[r2SCAN + SOC] Sn4TeSe2S (P2/m, monoclinic) (remark: The undoped crystal's own electrons and holes change the coefficient by 10 μV/K or more up to 10¹⁹ per cm³ at 300 K, up to 10²⁰ at 600 K and up to 10²⁰ at 900 K, and the second set's often at heavier doping and lower temperature too. Those values, of which some even have their sign reversed, hang on the overlap, and on giving electrons and holes the same relaxation time. r2SCAN can close a real gap. HSE06 gives these bands no gap): intrinsic carrier concentration n_i at T = 300 K = 2.4e+19 cm^-3, intrinsic carrier concentration n_i at T = 600 K = 3.9e+19 cm^-3, intrinsic carrier concentration n_i at T = 900 K = 6.8e+19 cm^-3